Calculated properties

FeP3N6 (space group Ibam, #72) | PET-OMat, harmonic, at constant volume, on a structure that the potential relaxed and DFT didn't | harmonic heat capacity at 298 K by a learned potential 142 J/(mol K)
CaBi4Si3O13 (space group P63, #173) | r²SCAN | molar heat capacity at constant volume at 50 K 94 J/(mol K) | molar heat capacity at constant volume at 100 K 193 J/(mol K) | molar heat capacity at constant volume at 200 K 317 J/(mol K) | molar heat capacity at constant volume at 298 K 386 J/(mol K) | molar heat capacity at constant volume at 600 K 475 J/(mol K) | molar heat capacity at constant volume at 1000 K 504 J/(mol K)
Zr2IrZn (space group Amm2, #38) | r²SCAN | distance to the convex hull 63 meV per atom | cohesive energy (E_coh) 5.62 eV per atom | DOS at the Fermi level 0.60 per eV per atom | Sommerfeld constant without mass enhancement 5.68 mJ/(mol K²) | ρ 9.80 g cm⁻³ | formation energy per atom including spin-orbit coupling -0.629 eV per atom
AgHgSI (space group Pmma, #51) | r2SCAN+rVV10 | entropy of lattice vibrations at 50 K 56.4 J/(mol K) | entropy of lattice vibrations at 100 K 103.2 J/(mol K) | entropy of lattice vibrations at 200 K 162.0 J/(mol K) | entropy of lattice vibrations at 298 K 199.2 J/(mol K) | entropy of lattice vibrations at 600 K 267.2 J/(mol K) | entropy of lattice vibrations at 1000 K 318.0 J/(mol K)
TiNiGe (space group Pnma) | GGA-PBEsol | lowest q = 0 optical phonon frequency ν_opt (minus sign if imaginary) 111.4 cm^-1 | average linear thermal expansion coefficient at 300 K 9.011 ppm/°C | Grüneisen parameter at 300 K 1.683 | molar heat capacity at constant pressure and 300 K 68.91 J/(mol K) | entropy at 298.15 K 79.71 J/(mol K)
MnFeSi2 (space group Fm-3m, #225) | PBEsol+DMFT | Sommerfeld coefficient γ 10.212 mJ/(mol K²)
Ba6IrPt2Au (space group R3) | r²SCAN | distance to the convex hull 83 meV per atom | cohesive energy (E_coh) 3.99 eV per atom | DOS at the Fermi level 0.55 per eV per atom | Sommerfeld constant without mass enhancement 13.0 mJ/(mol K²) | ρ 6.75 g cm⁻³ | formation energy per atom including spin-orbit coupling -0.520 eV per atom
Al2SbP (space group P-4m2) | first-order quasi-harmonic phonons in HSE06 (with r2SCAN's k-mesh correction) | HSE06-calculated bulk modulus in the Reuss approximation at T = 300 K 69.0 GPa | HSE06 direction-averaged linear CTE at 300 K 4.0 ppm/°C | average Grüneisen parameter at 300 K (HSE06) 0.57 | constant-pressure heat capacity Cp at 300 K (HSE06) 87.2 J/(mol K) | (∂P/∂T)_V at 300 K (HSE06) 0.83 MPa/K | vibrationally corrected HSE06 volume V at T = 300 K 24.75 Å³ per atom